According to r2SCAN+U, infinite-layer SrFeO2 (at 300 K) has a wavenumber below which modes carry 50% of the heat in a polycrystal with 100 nm grains of 131 cm^-1 and a wavenumber below which modes carry 90% of the heat in a polycrystal with 100 nm grains of 339 cm^-1.
At the DFT (PBEsol) level, Mo2Ni (I4/mcm) (on the lattice of Nb2Ni) shows a density of states N(E) averaged over approximately E_F ± 0.2 eV of 1.137 states/eV per atom.